C15 GdFe2
functional: rVV10
volume of the unit cell (24 atoms): 389.8 Å³

Ba8Ga10O5(BO3)12 (P-1)
functional: r2SCAN meta-GGA
volume of the unit cell (Z = 1): 953.5 Å³

SrNi4Sn2 (I4/mcm)
functional: DFT (PBEsol)
volume of the unit cell (Z = 4): 465.1 Å³

Sm2AlGe3 (Pnma)
functional: r2SCAN meta-GGA
volume of the unit cell (Z = 4): 529.0 Å³

MnCmGe2O7 (Cmme)
functional: r²SCAN+U
volume of the unit cell (44 atoms): 517.9 Å³

Ag2Se3 (Immm)
functional: DFT (PBEsol)
volume of the unit cell (Z = 2): 217.8 Å³

SrCaN4 (C2)
functional: optB88-vdW
volume of the unit cell: 170.6 Å³
number of formula units Z: 2
volume per atom: 14.22 Å³

CrCo (P-6m2)
functional: MACE-MPA-0 (machine-learned potential)
volume of the unit cell: 21.48 Å³
number of formula units Z: 1